Simulation summary

With PET-OMat (a learned potential that was trained on PBE), at its own relaxed structure and not DFT's, we obtain for beta-selenium tetrachloride a unit cell volume of 2778 Å³ and a number of formula units Z of 16.
Calculations on Ga<sub>3</sub>Ni<sub>2</sub>Mn in P-3m1 with r2SCAN meta-GGA yield a unit cell volume of 76.74 Å³ and a number of atoms in the cell of 6.